TiCrNiAl (F-43m, cubic), +2.4% uniaxial strain parallel to [001]
functional: MACE-MPA-0 (machine-learned potential)
atomic volume: 13.5 Å^3/atom

Ba2UO4 (Pbam, orthorhombic)
functional: r2SCAN+U
atomic volume: 18.6 Å^3/atom

Ta2Nb5V5 (P2/c, monoclinic), (2,2) superlattice
functional: SOGGA
atomic volume: 15.6 Å^3/atom

Cu2HgSc2S5 (Cm)
functional: MACE-MPA-0 (machine-learned potential)
atomic volume: 22.5 Å^3/atom

FeN3O3Br (P6_3mc, hexagonal)
functional: PET-MAD-S 1.6+D3(BJ) (machine-learned potential)
atomic volume: 17.2 Å^3/atom

Ag3In8Ga (I4/mmm, tetragonal)
functional: DFT-r2SCAN
atomic volume: 24.3 Å^3/atom

LaY4 (Cmmm)
functional: DFT-PBEsol
atomic volume: 31.7 Å^3/atom

Mg6AgAu5 (Cmmm)
functional: DFT-r2SCAN
atomic volume: 17.6 Å^3/atom